DFT results

* CsKLiCuTe2 in P-4m2: HSEsol net moment 0.00 μB/atom
* In2Si2S3O3 in P1, uniaxial strain ∥ [001]: +2%, transverse dimensions constant: PET-MAD-S 1.6 (machine-learned potential) lowest optical phonon at the zone centre (negative if imaginary) 47.67 cm⁻¹
* Ti3NSe3 in P21/m: DFT-r2SCAN states at the Fermi level per eV per atom of its element (Ti 3d) 0.72, states at the Fermi level per eV per atom of its element (N 2p) 0.044, states at the Fermi level per eV per atom of its element (Se 4p) 0.079
* Cs2HgOH in P21/m: r2SCAN+rVV10 absorption of a small sphere in water (400 to 700 nm) 9.2 μm²/μm³, absorption of a small sphere in water (700 to 1350 nm) 34 μm²/μm³
* hexagonal yttrium fluorosulfide (0001) on a hexagonal molybdenum ditelluride (0001) substrate: r2SCAN+rVV10 with HSE06 band edges valence offset (film less substrate) -1.41 eV, conduction offset (film less substrate) 0.915 eV
* Zr2Ir3In2 in R3m: DFT-r2SCAN density 12.39 g/cm³, energy above competing phases -13 meV/atom, cohesive energy 6.11 eV/atom, states at Fermi level 0.72 per eV per atom
* SnGeBi4Te8 in Cm, 2D sheet, thickness of 2 layers: MACE-MPA-0+D3(BJ) (machine-learned potential) cleavage energy 0.47 J/m2
* Ni6SiSb in P4/mmm: DFT-r2SCAN energy of formation -0.25 eV/atom
* glassy Si0.89Ba0.11O1.89: r2SCAN+rVV10 (remark: a learned potential made the glass; this method failed its lab check; its conductivities tend to be low) Allen-Feldman thermal conductivity (600 K) 0.982 W/(m K)
* La2Zn5Sn in Cmcm: DFT-r2SCAN bulk modulus 71 GPa
* VMn2As in Fm-3m: r2SCAN + spin-orbit coupling orbital moments (spins along a, V) -0.021 μB, orbital moments (spins along a, Mn) 0.020 μB
* Li5NbP3 in Imm2, double counting: fixed, bands: r2scan, kelvin: 600: r2SCAN+DMFT at 600 K with a fixed double counting magnetic ions' share of the states at the poorer edge of the gap by DMFT, taken as 0 if there is no gap or a wide band sets it 0.00 %